DFT results

Mn<sub>2</sub>SO<sub>6</sub>H<sub>2</sub> (C2/c) by r2SCAN+U -> nearest-neighbour bond length d(H–O) 0.97 Å, nearest-neighbour bond length d(S–O) 1.48 Å, nearest-neighbour bond length d(Mn–O) 2.11 Å
WCrIr2 (Pmm2) by r2SCAN -> calculated E<sub>gap</sub> with SO coupling 0.00 eV